Formula, Symmetry, Case, Theory, Result
HfCuAl5, P4/mmm, -, r2SCAN, nearest neighbours (Cu–Al) 2.48 Å; nearest neighbours (Al–Al) 2.74 Å; nearest neighbours (Hf–Al) 2.87 Å
Pt5PdCo6, Immm, "(001) biaxial strain, ε = +0.8%", PBEsol, lattice constant a 3.782 Å; lattice constant b 7.392 Å; lattice constant c 11.16 Å; density 15.28 g/cm³; mean distance to the nearest neighbour 2.617 Å; shortest distance from Pd to its first shell of neighbours 2.625 Å